* rock salt MgS: the RPA on formation and cohesion (on r²SCAN's orbitals) compound formation energy from RPA total energies -1.76 eV per atom, atomisation energy per atom within the random phase approximation (RPA) 3.81 eV per atom; vs observed: formation enthalpy -348 kJ/mol (niningerite, 298.15 K), cohesive energy 185 kcal/mol (six-coordinate structure)